First-principles data

weberite-type Y<sub>3</sub>TaO<sub>7</sub> (space group C222<sub>1</sub>, orthorhombic) by r2SCAN → total magnetic moment 0.00 μB/formula unit
Cu<sub>2</sub>PtV<sub>2</sub>O<sub>7</sub> (space group Imma, orthorhombic) by PBE+U → total magnetic moment 0.00 μB per formula unit
Nd<sub>5</sub>GaBi<sub>3</sub> (space group P6<sub>3</sub>/mcm, hexagonal) by r2SCAN+rVV10 (remark: 4f moments left out) → net magnetic moment 0.00 μB/formula unit
Ca<sub>3</sub>Ag<sub>2</sub>In<sub>9</sub> (space group Immm, orthorhombic) by r2SCAN → magnetic moment 0.00 μB per formula unit
hauerite (MnS<sub>2</sub>) (space group Pa-3, cubic) by PBEsol → net moment per formula unit 1.00 μB
Sc4ZrN4 (space group I4/m) by r2SCAN → magnetic moment 0.00 μB per formula unit
CrMoC2 (space group R-3m) by r2SCAN+rVV10 (remark: another spin order may be lower) → total magnetic moment 1.84 μB/formula unit
Rh<sub>2</sub>Th<sub>2</sub>O<sub>7</sub> (space group Fd-3m, cubic) by r2SCAN+U → magnetic moment 0.00 μB/formula unit
CrAu<sub>3</sub> (space group I4/mmm, tetragonal) by mBEEF (remark: other calculations of this phase find no net moment) → total spin moment 4.29 μB/formula unit
B2 USb by PBEsol+SOC → total magnetic moment 2.55 μB/formula unit
NaIrF<sub>6</sub> (space group R-3m, rhombohedral) by PBEsol (remark: another spin order may be lower) → total spin moment 2.0 μB/formula unit
Ruddlesden-Popper Sr<sub>3</sub>Cr<sub>2</sub>O<sub>7</sub> by r2SCAN → total magnetic moment 0.00 μB per formula unit
Ca<sub>2</sub>Ga<sub>2</sub>As<sub>2</sub>S (space group P-3m1, trigonal) by r2SCAN → total magnetic moment per formula unit 0.00 μB
WMo<sub>3</sub> (space group Fm-3m, cubic) by r2SCAN → magnetic moment per formula unit 0.00 μB
MnMoV2B4 (space group No. 25) by r2SCAN → magnetic moment 0.00 μB per formula unit
SmIr2Ge2 (space group I4/mmm) by PBEsol (remark: another spin order may be lower) → total spin moment 5.75 μB/formula unit
Fe<sub>5</sub>Ni<sub>2</sub> (space group C2/m, monoclinic) by LDA → net moment 14.51 μB/formula unit
Mg<sub>4</sub>CrSTe<sub>4</sub> (space group I-4, tetragonal) by rVV10+SOC (remark: another spin order may be lower) → magnetic moment 4.01 μB/formula unit
Sr<sub>2</sub>FeO<sub>3</sub>H (space group Immm, orthorhombic) by r2SCAN (remark: another spin order may be lower) → magnetic moment per formula unit 4.06 μB
LiMg<sub>2</sub>Ga<sub>3</sub> (space group Cmmm, orthorhombic) by r2SCAN → total spin moment per formula unit 0.00 μB
ScCo5Zn7 (space group Imm2) by r2SCAN → magnetic moment 7.45 μB/formula unit
RuPd<sub>16</sub>Si<sub>15</sub> (space group Cm, monoclinic) by r2SCAN → total magnetic moment per formula unit 0.00 μB
Pd<sub>2</sub>B (space group Fm-3m, cubic) by r2SCAN → magnetic moment per formula unit 0.00 μB
Ba<sub>3</sub>GaN<sub>3</sub>HF (space group Cc, monoclinic) by r2SCAN → total spin moment 0.00 μB/formula unit